Calculated properties

DFT (r2SCAN) predicts that the La-Ni-Zn-Ga compound La2Ni3ZnGa4 [P-4m2, #115] has a states at the Fermi level of 0.77 per eV per atom.
r²SCAN+rVV10 gives TaV2Se2S4 [P3m1, #156] a magnetisation of 0.050 T and a spin polarisation at Fermi level of -6 %.
hybrid DFT (HSE06) predicts that the (100) face of potassium sodium chromium oxide (KNa2CrO4) [I-42m, #121] (8.6 Å thick film) has a net moment of 0.12 μB per atom.
DFT (r2SCAN) gives sodium nickel aluminum oxide (Na10Ni7Al12O36) [C2/m, #12] an energy of formation of -2.29 eV per atom.
DFT (r2SCAN) predicts that an interstitial C atom (C_i) in amorphous Hf12.5Al25O62.5 (arithmetic mean over sites) (remark: the same calculation in HSE06 failed its lab check; a learned potential made the glass) has a transition level above valence band (+4/+3) of 2.32 eV, a transition level above valence band (+3/+2) of 0.82 eV, a transition level above valence band (+2/+1) of 2.76 eV, a transition level above valence band (+1/0) of 2.69 eV, a transition level above valence band (0/-1) of 2.73 eV and a transition level above valence band (-1/-2) of 2.94 eV.
rMS-RPBEl gives Ir7In [Fm-3m] an energy of formation of 0.07 eV per atom.
DFT (r2SCAN) gives the Ca-Zn-Ga compound Ca4ZnGa [P4/mmm, #123] a net moment of 0.08 μB per atom.
DFT (r2SCAN) gives the 193Ir Mössbauer spectrum of La-Ir-Ga compound La2IrGa3 [Cm, #8] an isomer shift against Ir metal (Ir) of 0.86 mm/s.
r²SCAN with HSE06 band edges predicts that a Te vacancy (V_Te) in AgTeO3 [P2_1/m, #11] (crystallographic site 2e, x/a = 0.52, y/b = 0.25, z/c = 0.68) has a transition level above valence band (-3/-4) of 2.62 eV and a transition level below conduction band (-3/-4) of 0.07 eV.
PET-OMat-S (machine-learned potential) predicts that the Ni-Sn compound Ni3Sn [I4/mmm, #139] has an elastic constant C44 of 84.16 GPa, a Poisson's ratio (Hill average) of 0.347, a longitudinal speed of sound in a polycrystal of 5.003 km/s, a transverse speed of sound in a polycrystal of 2.421 km/s and an elastic Debye temperature of 345.2 K.
r²SCAN + SOC predicts that electrons in elpasolite Rb2KInF6 has a highest power factor over relaxation time (300 K) of 3.1 ×10¹⁰ W/(m K² s), a highest power factor over relaxation time (600 K) of 8.6 ×10¹⁰ W/(m K² s) and a highest power factor over relaxation time (900 K) of 15 ×10¹⁰ W/(m K² s).
r²SCAN with HSE06 band edges gives Cr substituting for As (Cr_As) in SrAgAsO4 [Cmcm, #63] (chemical potentials set by the host's decomposition products) a formation energy with Fermi level in mid gap of 0.64 eV.
DFT (r2SCAN) gives Y3TaO7 [C2221] a strongest Raman line of 791 cm-1, a strongest Raman line percent of area of 19, a strongest Raman line efficiency of 100 ×10⁻⁹ per cm per sr, a total Raman efficiency of 540 ×10⁻⁹ per cm per sr and a mean electronic permittivity of 4.19.
DFT (r2SCAN) predicts that calcium scandium oxide (CaSc2O4) [Cmcm, #63] (calculated at 300 K) has a cubic forces at classical thermal displacements percent of harmonic of 14, a four phonon percent of heat carrying phonons scattering of 9 and a tunnelling percent of conductivity of 5.
PET-MAD-S 1.6 (machine-learned potential) gives Ba4ClF7 [Pm, #6] a lowest optical phonon at the zone centre (negative if imaginary) of 36.43 cm⁻¹.
r²SCAN+rVV10 predicts that potassium silver calcium bromide (K2AgCaBr5) [Cmc2_1, #36] has an energy above hull of 7 meV/atom, a cohesive energy of 3.38 eV/atom and a density of 3.78 g/cm³.
r²SCAN + SOC gives electrons in indium aluminum selenide (InAlSe2) [I4/mcm, #140] (remark: The undoped crystal's own electrons and holes change the coefficient by 10 μV/K or more up to 10²⁰ per cm³ at 300 K, up to 10²⁰ at 600 K and up to 10²⁰ at 900 K, and the second set's often at heavier doping and lower temperature too. Those values, of which some even have their sign reversed, hang on the overlap, and on giving electrons and holes the same relaxation time. r2SCAN can close a real gap. HSE06 gives these bands no gap) a Seebeck coefficient at 300 K (doping 1e+18 per cm³) of -1 μV/K, a Seebeck coefficient at 300 K (doping 1e+19 per cm³) of -1 μV/K, a Seebeck coefficient at 300 K (doping 1e+20 per cm³) of -5 μV/K and a Seebeck coefficient at 300 K (doping 1e+21 per cm³) of -7 μV/K.
r²SCAN+rVV10 predicts that the Ba-Pt-Bi compound BaPt2Bi2 [P2_1/m, #11] has a density of 12.1 g/cm³.
r²SCAN+rVV10 predicts that the GeSe monolayer/NiSi2(111) interface (remark: the sheet didn't stay whole) has a unrelaxed work of separation of 1.190 J/m², a spacing of 2.605 Å, a work function of the contact of 4.675 eV and a change of vacuum level on adding the sheet of 0.009 eV.
r²SCAN+rVV10 with HSE06 band edges predicts that antisite Ge on the Pd sublattice (Ge_Pd) in PdGeSeS2 [C2/m, #12] (under the most favorable growth conditions for the defect) (remark: further charges may be stable) has a formation energy with Fermi level at valence band top (charge +2) of -0.11 eV, a formation energy with Fermi level at valence band top (charge +1) of -0.17 eV and a formation energy with Fermi level at valence band top (charge 0) of 0.49 eV.
DFT (r2SCAN) predicts that the Mg-Pd-In-Ga compound Mg4Pd2InGa [P-6m2, #187] has a resistivity times mean free path along worst axis of 21.2 ×10⁻¹⁶ Ω m².
r²SCAN+rVV10 predicts that VSbP [Cm, #8] has an energy of formation of -0.49 eV per atom.
DFT (r2SCAN) predicts that NaSrAsO4 [Pnma, #62] has a calculated least direct gap of 4.40 eV.
DFT-PBEsol gives Sr2In2O2S3 [C2/m, #12] a volume of 20.7 Å³ per atom.
BEEF-vdW gives HfCuZn [P31m] a density of states within about 0.4 eV of the Fermi level of 0.658 states/eV per atom.
DFT (r2SCAN) predicts that the Zn-Ga-Al compound Zn8Ga6Al [R-3, #148] has a resistivity times mean free path along worst axis of 13.7 ×10⁻¹⁶ Ω m².
hybrid DFT (HSE06) predicts that CaRu2Al3 [P4/mmm] has a calculated band gap of 0.00 eV.
PET-OMat-S (machine-learned potential) gives BaSc2Ag3 [P4/mmm] a lowest optical phonon at the zone centre (negative if imaginary) of 49.71 cm⁻¹.
PET-OMat-S (machine-learned potential) gives calcium bismuth oxide (Ca7Bi3O2) [I4/mmm, #139] (biaxially strained by +2.4% in the (001) plane) an energy relative to the unstrained cell of 6.666 meV/atom and a mean in-plane stress, positive in tension of 1.679 GPa.
hybrid DFT (HSE06) gives the (110) face of silver cadmium aluminum oxide (AgCd2AlO4) [I-42m, #121] (AgAlO2-terminated, with O beneath, from the bulk band edges) a surface electron affinity of 5.12 eV.
DFT (r2SCAN) gives a (111)-oriented L21 ScPd2Al surface (terminated by half a plane of Al, with Pd beneath) a surface energy of 1.73 J/m².
DFT (r2SCAN) gives strontium calcium rhodium oxide (Sr7CaRh2O12) [R32, #155] an elastic constant (C11) of 171 GPa, an elastic constant (C12) of 74.5 GPa, an elastic constant (C13) of 65.4 GPa, an elastic constant (C33) of 230 GPa, an elastic constant (C44) of 64.0 GPa and an elastic constant (C14) of 4.4 GPa.